Simulation summary

Compound; Space group; Theory; Result
tetragonal ThIrSi3; I4mm, No. 107; r²SCAN; unit-cell volume (Z = 2) 177.1 Å³
Ta3V10S25; P-3m1; r²SCAN; unit cell volume (Z = 2) 1452 Å³